DFT results

In2Bi3SbTe2 (P1) by hybrid DFT (HSE06) (remark: doubtful: it includes the strain energy of another functional's geometry) -> formation energy referenced to the P-1 phases of InSb2Te and InBi2Te -0.176 meV atom⁻¹